Computed values

When GeSF2 (space group I-4m2) is calculated with the Bethe-Salpeter equation (on r2SCAN's bands), the binding energy of the lowest singlet exciton by the Bethe-Salpeter equation is 0.347 eV, the height of the first bright exciton above the lowest singlet is 0.000 meV and the total oscillator strength of the first bright exciton is 0.23 per nm³.